Within r2SCAN+rVV10, In2Te2S (Imm2) (at 300 K) is found to have a κ-weighted median phonon group velocity for transport along the least conductive direction of 0.93 km s⁻¹ and a median relaxation time of heat-carrying phonons along the lowest-κ direction of 23 ps.